Simulation summary

At the r²SCAN level, Y₅S₄ [R3̄m] shows a total magnetic moment per formula unit of 0.82 μB.
At the HSE06 level, Zn₃CoN [P4/mmm] (remark: another spin order may be lower) shows a total magnetic moment per formula unit of 1.06 μB.
At the r²SCAN level, tetragonal BiOCl shows a total magnetic moment per formula unit of 0.00 μB.
According to HSEsol, Cs₂P₄O₁₁ [P2₁2₁2] has a total magnetic moment per formula unit of 0.00 μB.